Pb2ZrNbO6 (P4mm)
functional: SevenNet-0 (machine-learned potential)
volume of the unit cell (Z = 1): 145.9 Å³

WO2 (P2_1/c)
functional: r2SCAN+U
unit cell volume: 143.8 Å³
number of formula units Z: 4

Cu3SiO4 (Cmme)
functional: DFT-r2SCAN
volume of the conventional unit cell (Z = 4): 401.3 Å³

KLaBi (I4/mmm)
functional: PBE+D4
unit cell volume (Z = 4): 485.4 Å³

LaYNb2O8 (C2)
functional: DFT-PBEsol
volume of the conventional unit cell (24 atoms): 307.3 Å³
volume per atom: 12.80 Å³

Y2Rh3Si (R-3m)
functional: HSE12s
unit cell volume (hexagonal axes, Z = 3): 305.9 Å³

Ag2CdSnTe3S (P1)
functional: DFT-r2SCAN
unit cell volume: 251.0 Å³
number of atoms in the cell: 8
volume per atom: 31.37 Å³

CrCl2 (Pnnm)
functional: PBE0
volume of the conventional unit cell (Z = 2): 149.9 Å³